Simulation summary

Compound	Space group	Case	Theory	Remark	Result
Na(CH4ON2)Cl·H2O	C2, no. 5	electrons in the conduction band	r2SCAN + SOC	-	(PF/τ)_max (300 K) 3.1 ×10¹⁰ W/(m K² s); (PF/τ)_max (600 K) 8.6 ×10¹⁰ W/(m K² s); (PF/τ)_max (900 K) 15 ×10¹⁰ W/(m K² s)
CaIn2P2	R-3m, no. 166	electrons in the conduction band	HSE06 + SOC	-	maximum PF/τ at 300 K with a Seebeck coefficient of at least 100 μV/K in magnitude 7.3 ×10¹⁰ W/(m K² s)
TlBa2(OH)7	C2/c, no. 15	positive charge carriers (holes)	HSE06 + SOC	The holes are so heavy that they may hop rather than move in bands, which the calculation assumes	(PF/τ)_max (900 K) 5.2 ×10¹⁰ W/(m K² s)
SrSnV2O8	C2/c, no. 15	positive charge carriers (holes)	HSE06 + SOC	-	(PF/τ)_max (300 K) 12 ×10¹⁰ W/(m K² s); (PF/τ)_max (600 K) 20 ×10¹⁰ W/(m K² s); (PF/τ)_max (900 K) 22 ×10¹⁰ W/(m K² s)
NdOCl	P4/nmm	holes	DFT-HSE06	-	(PF/τ)_max (300 K) 38 ×10¹⁰ W/(m K² s); (PF/τ)_max (600 K) 62 ×10¹⁰ W/(m K² s); (PF/τ)_max (900 K) 73 ×10¹⁰ W/(m K² s)
LaInTeO6	P312, no. 149	electrons in the conduction band	HSE06 + SOC	-	(PF/τ)_max (300 K) 2.8 ×10¹⁰ W/(m K² s); (PF/τ)_max (600 K) 7.6 ×10¹⁰ W/(m K² s); (PF/τ)_max (900 K) 13 ×10¹⁰ W/(m K² s)
MgZnSnSe4	I-4, no. 82	positive charge carriers (holes)	r2SCAN + SOC	-	maximum PF/τ at 300 K with a Seebeck coefficient of at least 100 μV/K in magnitude 9.1 ×10¹⁰ W/(m K² s)
Nb2Co2GaSb	I-42d, no. 122	positive charge carriers (holes)	r2SCAN + SOC	The undoped crystal's own electrons and holes change the coefficient by 10 μV/K or more up to 10¹⁹ per cm³ at 900 K, and the second set's often at heavier doping and lower temperature too. Those values hang on the gap, and on giving electrons and holes the same relaxation time. HSE06 gives these bands a gap of 1.22 eV	(PF/τ)_max (300 K) 27 ×10¹⁰ W/(m K² s); (PF/τ)_max (600 K) 55 ×10¹⁰ W/(m K² s); (PF/τ)_max (900 K) 69 ×10¹⁰ W/(m K² s)